r²SCAN gives Al2O4Sn (Ama2, orthorhombic) a hole Frohlich coupling of 5.48, a hole polaron binding of 310 meV and a mean longitudinal polar phonon of 52 meV.
r²SCAN gives C2LaLiN4 (P21/m, monoclinic) a hole Frohlich coupling of 2.78, a hole polaron binding of 149 meV, a hole polaron mass of 1.8 m_e and a mean longitudinal polar phonon of 52 meV.
r²SCAN predicts that Al2BaO8Ti2 (P-3, trigonal) has a hole Frohlich coupling of 8.47 and a mean longitudinal polar phonon of 50 meV.
r²SCAN predicts that S9Sc4Y2 (P-3c1, trigonal) has a hole Frohlich coupling of 1.41, a hole polaron binding of 65 meV and a mean longitudinal polar phonon of 45 meV.